Simulation summary

We ran r2SCAN on ZnMn3Nb3GeSi (space group P-6, No. 174) and found that its total magnetic moment per formula unit is 8.40 μ_B.

We ran optB86b-vdW on Mn3W3B4 (space group Amm2, No. 38) (remark: other calculations of this phase find no net moment) and found that its magnetic moment per formula unit is 4.72 μB.

We ran TPSS on VS (space group F-43m) (remark: another spin order may be lower) and found that its net magnetic moment is 2.39 μB/formula unit.

We ran r²SCAN+U on V3NbO6 (space group P21, No. 4) and found that its net moment per formula unit is 0.00 μB.

We ran r²SCAN+rVV10 on PbLuCuTe3 (space group Cmcm) and found that its magnetic moment is 0.00 μB per formula unit.

We ran r2SCAN on CeCuTeS (space group P21/c) and found that its net moment is 1.0 μB/formula unit.

When Tl4CsBr5 (space group R-3m, No. 166) is calculated with PBE, the total spin moment is 0.00 μB/formula unit.

We ran r2SCAN on AlSr3O4F (space group I4/mcm, No. 140) and found that its magnetic moment is 0.00 μB/formula unit.